Within r2SCAN, WFeSi2 (space group P2_1) is found to have a unit-cell volume of 1002 Å³ and a number of formula units Z of 20.
rocksalt GdAs was studied in r2SCANh, where its volume of the unit cell equals 204.5 Å³ and its number of formula units Z equals 4.
HgTh6Te5 (space group P4/mmm) was studied in r2SCAN+rVV10, where its unit cell volume equals 678.5 Å³, its number of atoms in the cell equals 24 and its volume per atom equals 28.27 Å³.
Within PBEsol, HfSi2GeO8 (space group Cmm2) is found to have a volume of the unit cell of 224.9 Å³ and a number of atoms in the cell of 24.
NiPd3InSn (space group P3m1) was studied in PBEsol, where its cell volume equals 94.68 Å³ and its number of formula units Z equals 1.
Within PBEsol, Nb2Cu (space group P4/mmm) is found to have a unit-cell volume of 52.50 Å³ and a number of formula units Z of 1.
Within PBE, MgZn3S4 (space group Cm) is found to have a unit cell volume of 334.9 Å³ and a number of formula units Z of 2.
Within r2SCAN0, Mg31MnO32 (space group Pm-3m) is found to have a volume of the conventional unit cell of 586.2 Å³ and a number of formula units Z of 1.
Within r2SCAN+rVV10, C12H12CuN12 (space group C2/c) is found to have a volume of the unit cell (148 atoms) of 1419 Å³.
In2AlP2Sb (space group I4mm) was studied in LDA, where its conventional cell volume (Z = 2) equals 267.7 Å³.
FrFe2Cl7 (space group R-3m) was studied in r2SCAN+U, where its cell volume (hexagonal axes) equals 1007 Å³ and its number of formula units Z equals 3.
Within PBEsol, BaSr3ZnCd (space group Amm2) is found to have a volume of the conventional unit cell of 457.0 Å³ and a number of formula units Z of 2.
Within SevenNet-l3i5+D3(BJ) (machine-learned potential), Li2ZnGeS4 (space group C2) is found to have a cell volume (16 atoms) of 311.0 Å³.
Within PET-OMat-S (machine-learned potential), TiTa2Nb2N5 (space group R3m) is found to have a unit cell volume (hexagonal axes) of 320.6 Å³, a number of atoms in the cell of 30 and a volume per atom of 10.69 Å³.
Na3CrH6 (space group R-3) was studied in PET-OMat-S (machine-learned potential), where its unit cell volume (hexagonal axes) equals 346.3 Å³ and its number of formula units Z equals 3.
Within vdW-DF3-opt1, SbP3O4F4 (space group P1) is found to have a conventional cell volume of 186.2 Å³, a number of atoms in the cell of 12 and a volume per atom of 15.52 Å³.
Within r2SCAN, Zr3Ni2Si4 (space group C2/m) is found to have a unit-cell volume (18 atoms) of 276.1 Å³.
Within r2SCAN+D3(BJ), Hf6ZrTiP2 (space group P4/mmm) is found to have a unit cell volume of 221.0 Å³ and a number of formula units Z of 1.
Within MACE-MPA-0 (machine-learned potential), Mo3Pt2Cu3 (space group R32) is found to have a conventional cell volume (hexagonal axes, Z = 3) of 350.1 Å³.
Nb8Si (space group P-62m) was studied in r2SCAN, where its unit cell volume equals 159.4 Å³ and its number of formula units Z equals 1.
Within r2SCAN+rVV10, NaBa3Ru (space group P6_3/mmc) is found to have a unit cell volume (10 atoms) of 428.6 Å³ and a volume per atom of 42.86 Å³.
Ba3Rh7B6 (space group F222) was studied in r2SCAN, where its conventional cell volume (64 atoms) equals 978.6 Å³.
Within HSE06, La4Zn3 (space group R-3) is found to have a conventional cell volume (hexagonal axes, Z = 6) of 1179 Å³.
Within PBEsol+D3(BJ), CaBe2PAs (space group I4mm) is found to have a unit cell volume of 154.8 Å³ and a number of atoms in the cell of 10.